Formula  Space group  Theory  Result
Pb5SnTe6  C2/m  GFN1-xTB (tight binding)  cell volume V (Z = 2) 700.6 Å³
SrCu3Si4O12  Im-3, #204  vdW-DF2  cell volume V (40 atoms) 371.0 Å³
Sr2CaAl  P4mm  DFT (r2SCAN)  cell volume V (4 atoms) 160.0 Å³
InGaAl2N4  Pm  DFT (PBEsol)  cell volume V 189.0 Å³; number of formula units Z 2; volume per atom 11.81 Å³